{"formula": "YMn2Sn2", "sg": "Fmmm", "xc": "DFT-PBEsol", "volume of the conventional unit cell (20 atoms) [Å³]": 395.2, "volume per atom [Å³]": 19.76}
{"formula": "Y6Te5Se", "sg": "C2/m", "xc": "r2SCAN+rVV10", "volume of the conventional unit cell (24 atoms) [Å³]": 676.6}
{"formula": "Sc8Ni5Ga3", "sg": "Pm-3m", "xc": "DFT-PBEsol", "volume of the conventional unit cell [Å³]": 262.1, "number of formula units Z": 1, "volume per atom [Å³]": 16.38}
{"formula": "HfV2InC", "sg": "P4/mmm", "xc": "vdW-DF2", "volume of the conventional unit cell [Å³]": 79.84, "number of atoms in the cell": 5}
{"formula": "Sc2In3YSb6", "sg": "P3m1", "xc": "DFT (LDA)", "volume of the conventional unit cell [Å³]": 317.1, "number of atoms in the cell": 12}
{"formula": "Ru3Pd", "sg": "P6_3/mmc", "xc": "DFT (r2SCAN)", "volume of the conventional unit cell (8 atoms) [Å³]": 110.9}
{"formula": "Rb2MnS2", "sg": "Ibam", "xc": "MACE-MPA-0 (machine-learned potential)", "remark": "not the ground state", "volume of the conventional unit cell [Å³]": 608.0, "number of atoms in the cell": 20}
{"formula": "Ba2Zn5Al3", "sg": "P-4m2", "xc": "DFT (r2SCAN)", "volume of the conventional unit cell (10 atoms) [Å³]": 224.6, "volume per atom [Å³]": 22.46}
{"formula": "Zr5Ti4Ir4", "sg": "I4/m", "xc": "DFT-PBEsol", "volume of the conventional unit cell [Å³]": 475.4, "number of formula units Z": 2}
{"formula": "uranium oxytelluride", "sg": "P4/nmm", "xc": "DFT (r2SCAN)", "volume of the conventional unit cell [Å³]": 124.3, "number of atoms in the cell": 6}
{"formula": "BaCuZn2", "sg": "R-3m", "xc": "DFT (r2SCAN)", "volume of the conventional unit cell (hexagonal axes, Z = 3) [Å³]": 281.3}
{"formula": "γ-copper(I) chloride", "xc": "DFT-PBEsol", "volume of the conventional unit cell (8 atoms) [Å³]": 148.0}
{"formula": "GdHf2N3", "sg": "P-3m1", "xc": "DFT (r2SCAN)", "volume of the conventional unit cell [Å³]": 75.78, "number of atoms in the cell": 6, "volume per atom [Å³]": 12.63}
{"formula": "MgTiRhGa", "sg": "F-43m", "xc": "DFT-PBEsol", "volume of the conventional unit cell [Å³]": 235.3, "number of formula units Z": 4}
{"formula": "Zr3Ti2NbSn2Pb", "sg": "Amm2", "xc": "DFT-PBEsol", "volume of the conventional unit cell [Å³]": 372.1, "number of atoms in the cell": 18}
{"formula": "CaHo2ZrN4", "sg": "Fmm2", "xc": "DFT (r2SCAN)", "volume of the conventional unit cell (32 atoms) [Å³]": 445.1, "volume per atom [Å³]": 13.91}
{"formula": "La2Rh2Sn", "sg": "P4/mbm", "xc": "DFT (r2SCAN)", "volume of the conventional unit cell (10 atoms) [Å³]": 232.6}
{"formula": "rock-salt InAs", "sg": "Fm-3m", "xc": "DFT (LDA)", "volume of the conventional unit cell (Z = 4) [Å³]": 176.5}
{"formula": "L12 Pt3In", "sg": "Pm-3m", "xc": "rSCAN", "volume of the conventional unit cell (Z = 1) [Å³]": 64.86}
{"formula": "Co2Si3Ge", "sg": "Pn-3m", "xc": "DFT (LDA)", "volume of the conventional unit cell [Å³]": 152.8, "number of formula units Z": 2, "volume per atom [Å³]": 12.73}
{"formula": "Sc4GeSe3", "sg": "Cmmm", "xc": "hybrid DFT (HSE06)", "volume of the conventional unit cell [Å³]": 327.3, "number of formula units Z": 2, "volume per atom [Å³]": 20.46}
{"formula": "TlCu2SbS4", "sg": "Ama2", "xc": "hybrid DFT (HSE06)", "volume of the conventional unit cell [Å³]": 775.7, "number of formula units Z": 4, "volume per atom [Å³]": 24.24}
{"formula": "SrPbF4", "sg": "P4/nmm", "xc": "PET-MAD-S 1.6+D3(BJ) (machine-learned potential)", "volume of the conventional unit cell (12 atoms) [Å³]": 191.9}
{"formula": "Sn7Ge", "sg": "I-42m", "xc": "DFT (r2SCAN)", "volume of the conventional unit cell [Å³]": 424.8, "number of formula units Z": 2}